Calculated properties

formula; space group; method; coefficient of linear expansion at 300 K averaged over the three principal axes [10⁻⁶/K]; Grüneisen constant γ at 300 K; isobaric heat capacity C_p at T = 300 K [J/(mol K)]; 298.15 K entropy [J/(mol K)]
scandium nickel platinum antimonide (Sc4Ni3PtSb4); P-43m; PET-OMAD-S (machine-learned potential); 9.739; 1.552; 284.6; 382.3
Zr4Si4SeS3; I4mm; GGA-PBEsol; 7.915; 1.445; 267.6; 286.0